Q: What does HSE06 give for LiBaNpO5 (C2/c)?
A: The theoretical Eg^dir is 3.04 eV, the theoretical SOC-corrected band gap is 2.62 eV and the theoretical lowest direct energy gap with spin–orbit effects is 2.62 eV.

Task: estimate the r²SCAN result for Cu7Zn4Ga (P-1).
Answer: Cu–Zn nearest-neighbor distance 2.54 angstrom and Cu–Ga nearest-neighbor distance 2.57 angstrom

Q: What does r²SCAN+U give for AgCuZnF6 (No. 15)?
A: The energy above the convex hull is 29 meV/atom and the ρ is 5.09 g/cm3.

Q: What does r²SCAN+rVV10 give for Sr5Sn2As6 (No. 55) (at 600 kelvin)?
A: The single-grain lattice thermal conductivity κl (a axis, 100 nm grain) is 0.63 W/(m·K), the κL ∥ b (within one 100 nm grain) is 0.64 W/(m·K) and the lattice thermal conductivity along the c axis within a single 100 nm grain is 1.3 W/(m·K).